Calculated properties

PET-OMAD-S (machine-learned potential) run on Sc₄AsSe₄ (space group I4/m) finished: unit cell volume = 388.1 Å³, number of formula units Z = 2
DFT (LDA) run on ZrCo₆Si₂Ge₄ (space group P6̄m2) finished: volume of the unit cell (Z = 1) = 157.8 Å³
DFT-PBE run on ordered W₀.₅Mo₀.₅Se₃ (space group Cmmm) finished: unit cell volume = 1575 Å³, number of atoms in the cell = 48
DFT-r2SCAN run on La3PdPt2In3 (space group P-62m) finished: unit cell volume (9 atoms) = 216.5 Å³, volume per atom = 24.06 Å³